DFT results

| Crystal | Symmetry | Functional | Result |
|---|---|---|---|
| rhombohedral NaLi₂SbBr₆ | R3 | r²SCAN + spin-orbit coupling | valence spin splitting 81 meV; conduction spin splitting 42 meV; conduction spin splitting coefficient α 0.21 eV Å |
| monoclinic CuPS₃ | C2/m | r²SCAN + spin-orbit coupling | valence spin splitting 0.00 meV; valence spin splitting coefficient α 0.00 eV Å; conduction spin splitting 0.00 meV; conduction spin splitting coefficient α 0.00 eV Å |
| Li5InO4 | P2/m | r²SCAN + spin-orbit coupling | valence spin splitting 0.00 meV; valence spin splitting coefficient α 0.00 eV Å; conduction spin splitting 0.00 meV; conduction spin splitting coefficient α 0.00 eV Å |
| orthorhombic C₇H₃NO₄Zn | Pna2₁ | r²SCAN + spin-orbit coupling | valence spin splitting 1 meV; conduction spin splitting 0.00 meV |
| triclinic C₁₃H₁₃AgN₄O₄S | P1̄ | r²SCAN + spin-orbit coupling | valence spin splitting 0.00 meV; valence spin splitting coefficient α 0.00 eV Å; conduction spin splitting 0.00 meV; conduction spin splitting coefficient α 0.00 eV Å |
| monoclinic C₅H₆CdCl₃N₃O₂ | C2/c | r²SCAN + spin-orbit coupling | valence spin splitting 0.00 meV; valence spin splitting coefficient α 0.00 eV Å; conduction spin splitting 0.00 meV; conduction spin splitting coefficient α 0.00 eV Å |
| Na3Mg2SbS6 | C2/m | r²SCAN + spin-orbit coupling | valence spin splitting 0.00 meV; valence spin splitting coefficient α 0.00 eV Å; conduction spin splitting 0.00 meV; conduction spin splitting coefficient α 0.00 eV Å |
| tetragonal TlIn₄Cl₅ | I4/m | r²SCAN + spin-orbit coupling | valence spin splitting 0.00 meV; valence spin splitting coefficient α 0.00 eV Å; conduction spin splitting 0.00 meV; conduction spin splitting coefficient α 0.00 eV Å |
| C12H9BrCl2N2O4 | P-1 | r²SCAN + spin-orbit coupling | valence spin splitting 0.00 meV; valence spin splitting coefficient α 0.00 eV Å; conduction spin splitting 0.00 meV; conduction spin splitting coefficient α 0.00 eV Å |
| tetragonal Ba₃Lu₂O₅Se | P4/mmm | r²SCAN + spin-orbit coupling | valence spin splitting 0.00 meV; valence spin splitting coefficient α 0.00 eV Å; conduction spin splitting 0.00 meV; conduction spin splitting coefficient α 0.00 eV Å |
| monoclinic NaIn(PO₄)F | C2/c | r²SCAN + spin-orbit coupling | valence spin splitting 0.00 meV; valence spin splitting coefficient α 0.00 eV Å; conduction spin splitting 0.00 meV; conduction spin splitting coefficient α 0.00 eV Å |
| triclinic C₂₂H₂₅NO₅S | P1 | r²SCAN + spin-orbit coupling | valence spin splitting 0.00 meV; conduction spin splitting 0.00 meV |
| tetragonal CaSn₂S₃ | I4/mmm | r²SCAN + spin-orbit coupling | valence spin splitting 0.00 meV; valence spin splitting coefficient α 0.00 eV Å; conduction spin splitting 0.00 meV; conduction spin splitting coefficient α 0.00 eV Å |
| La2BeGa2O7 | P-421m | r²SCAN + spin-orbit coupling | valence spin splitting 0.00 meV; valence spin splitting coefficient α 0.08 eV Å; conduction spin splitting 0.00 meV |
| triclinic C₁₀H₁₀Br₂N₂O₃ | P1̄ | r²SCAN + spin-orbit coupling | valence spin splitting 0.00 meV; valence spin splitting coefficient α 0.00 eV Å; conduction spin splitting 0.00 meV; conduction spin splitting coefficient α 0.00 eV Å |
| tetragonal Tl₂GeBrCl₃ | I4mm | r²SCAN + spin-orbit coupling | valence spin splitting 0.00 meV; conduction spin splitting 0.00 meV |
| tetragonal K₂CaTa₂O₇ | I4/mmm | r²SCAN + spin-orbit coupling | valence spin splitting 0.00 meV; valence spin splitting coefficient α 0.00 eV Å; conduction spin splitting 0.00 meV; conduction spin splitting coefficient α 0.00 eV Å |
| triclinic C₁₄H₁₃Cl₂NO₄ | P1̄ | r²SCAN + spin-orbit coupling | valence spin splitting 0.00 meV; valence spin splitting coefficient α 0.00 eV Å; conduction spin splitting 0.00 meV; conduction spin splitting coefficient α 0.00 eV Å |
| tetragonal LiZnGaF₆ | P4₂nm | r²SCAN + spin-orbit coupling | valence spin splitting 0.00 meV; conduction spin splitting 0.00 meV |
| orthorhombic KNbO₃ | Amm2 | r²SCAN + spin-orbit coupling | valence spin splitting 0.00 meV; conduction spin splitting 0.00 meV |
| monoclinic AgAlMo₂O₈ | C2/c | r²SCAN + spin-orbit coupling | valence spin splitting 0.00 meV; valence spin splitting coefficient α 0.00 eV Å; conduction spin splitting 0.00 meV; conduction spin splitting coefficient α 0.00 eV Å |
| rhombohedral CsKPb₂Cl₆ | R3 | r²SCAN + spin-orbit coupling | valence spin splitting 11 meV; valence spin splitting coefficient α 0.32 eV Å; conduction spin splitting 150 meV; conduction spin splitting coefficient α 1.2 eV Å |
| monoclinic Na₂SrCeTe₄ | P2/m | r²SCAN + spin-orbit coupling | valence spin splitting 0.00 meV; valence spin splitting coefficient α 0.00 eV Å; conduction spin splitting 0.00 meV; conduction spin splitting coefficient α 0.00 eV Å |
| 27R-SiC | R3m | r²SCAN + spin-orbit coupling | valence spin splitting 0.00 meV; conduction spin splitting 0.00 meV |